Calculated properties

[r2SCAN] CuRu4Zr5 in No. 123: electric field gradient Vzz at Cu = 0.91 ×10²¹ V/m², EFG asymmetry (Cu) = 0.00, magnitude of the Cu quadrupole coupling constant = 4.87 MHz, Cu NQR frequency ν_NQR (highest line) = 2.43 MHz
[r²SCAN+rVV10] Rb2SbBrCl6 in No. 2: electric field gradient Vzz at Sb = 6.25 ×10²¹ V/m², EFG asymmetry (Sb) = 0.14, magnitude of the Sb quadrupole coupling constant = 82.0 MHz, Sb NQR frequency ν_NQR (highest line) = 24.5 MHz, electric field gradient Vzz at Br = 7.07 ×10²¹ V/m², EFG asymmetry (Br) = 0.50
[r2SCAN] ZnBa2Si in No. 38: electric field gradient Vzz at Zn = 9.78 ×10²¹ V/m², EFG asymmetry (Zn) = 0.41, magnitude of the Zn quadrupole coupling constant = 28.9 MHz, Zn NQR frequency ν_NQR (highest line) = 8.39 MHz, electric field gradient Vzz at Si = -1.62 ×10²¹ V/m², EFG asymmetry (Si) = 0.10
[r²SCAN+U] SrMgFeP2O8 in No. 2: electric field gradient Vzz at Sr = -7.97 ×10²¹ V/m², EFG asymmetry (Sr) = 0.76, magnitude of the Sr quadrupole coupling constant = 58.8 MHz, Sr NQR frequency ν_NQR (highest line) = 9.32 MHz, electric field gradient Vzz at Mg = -2.03 ×10²¹ V/m², EFG asymmetry (Mg) = 0.05
[r2SCAN] UTm2Na2S6 in No. 12: electric field gradient Vzz at Na = -0.185 ×10²¹ V/m², EFG asymmetry (Na) = 0.22, magnitude of the Na quadrupole coupling constant = 0.465 MHz, Na NQR frequency ν_NQR (highest line) = 0.234 MHz
[r²SCAN+U] FeMnMg14O16 in No. 47: electric field gradient Vzz at Mn = -1.74 ×10²¹ V/m², EFG asymmetry (Mn) = 0.02, magnitude of the Mn quadrupole coupling constant = 13.9 MHz, Mn NQR frequency ν_NQR (highest line) = 4.18 MHz, electric field gradient Vzz at Fe = 16.9 ×10²¹ V/m², EFG asymmetry (Fe) = 0.19
[r2SCAN] Pd4TiSc in No. 63: electric field gradient Vzz at Sc = 1.80 ×10²¹ V/m², EFG asymmetry (Sc) = 0.54, magnitude of the Sc quadrupole coupling constant = 9.57 MHz, Sc NQR frequency ν_NQR (highest line) = 1.99 MHz, electric field gradient Vzz at Ti = -2.33 ×10²¹ V/m², EFG asymmetry (Ti) = 0.57
[r2SCAN] Au4CuCa in No. 12: electric field gradient Vzz at Ca = 1.53 ×10²¹ V/m², EFG asymmetry (Ca) = 0.44, magnitude of the Ca quadrupole coupling constant = 1.51 MHz, Ca NQR frequency ν_NQR (highest line) = 0.318 MHz, electric field gradient Vzz at Cu = 1.67 ×10²¹ V/m², EFG asymmetry (Cu) = 0.05